DFT results

formula & space group & functional & result \\
\hline
Ba$_2$Be$_2$PuO$_6$ & R$\bar{3}$m & r2SCAN & size of the spin moment per plutonium atom with spin-orbit interaction included 3.37 Bohr magnetons; net spin magnetisation including spin-orbit coupling 3.84 μB per formula unit \\
Li2Tl2USe4 & No. 12 & r2SCAN+rVV10 & size of the spin moment per uranium atom with spin-orbit interaction included 1.88 Bohr magnetons; net spin magnetisation including spin-orbit coupling 1.92 μB per formula unit \\
FePd$_9$Sn$_2$ & P4/mmm & r2SCAN & size of the spin moment per iron atom with spin-orbit interaction included 3.63 Bohr magnetons; net spin magnetisation including spin-orbit coupling 4.72 μB per formula unit \\
TaFeRhGa & F$\bar{4}$3m & r2SCAN & size of the spin moment per iron atom with spin-orbit interaction included 1.98 Bohr magnetons; size of the spin moment per rhodium atom with spin-orbit interaction included 0.15 Bohr magnetons \\
SrIn2PaI8 & P2/m & r2SCAN+rVV10 & size of the spin moment per protactinium atom with spin-orbit interaction included 0.96 Bohr magnetons \\
Cs$_3$PaCl$_7$ & Cm & r2SCAN+rVV10 & size of the spin moment per protactinium atom with spin-orbit interaction included 0.85 Bohr magnetons; net spin magnetisation including spin-orbit coupling 0.93 μB per formula unit \\
Cs3LaPu2S6 & C2/m & r2SCAN+rVV10 & size of the spin moment per plutonium atom with spin-orbit interaction included 4.57 Bohr magnetons; net spin magnetisation including spin-orbit coupling 9.71 μB per formula unit \\
Na$_3$CeU$_3$Se$_8$ & R$\bar{3}$m & r2SCAN+rVV10 & size of the spin moment per cerium atom with spin-orbit interaction included 0.91 Bohr magnetons; size of the spin moment per uranium atom with spin-orbit interaction included 2.33 Bohr magnetons; net spin magnetisation including spin-orbit coupling 8.64 μB per formula unit \\
CaMnSnO4 & Imma & r2SCAN+U & size of the spin moment per manganese atom with spin-orbit interaction included 4.26 Bohr magnetons \\
TiTa & P4/nmm & r2SCAN & size of the spin moment per titanium atom with spin-orbit interaction included 0.84 Bohr magnetons; size of the spin moment per tantalum atom with spin-orbit interaction included 0.15 Bohr magnetons \\
TlCdPaBr$_6$ & P$\bar{3}$1c & r2SCAN+rVV10 & size of the spin moment per cadmium atom with spin-orbit interaction included 0.31 Bohr magnetons; size of the spin moment per protactinium atom with spin-orbit interaction included 1.07 Bohr magnetons; net spin magnetisation including spin-orbit coupling 1.93 μB per formula unit \\
Rb$_2$NaHgF$_6$ & I4/m & r2SCAN & size of the spin moment per mercury atom with spin-orbit interaction included 0.35 Bohr magnetons; net spin magnetisation including spin-orbit coupling 0.99 μB per formula unit \\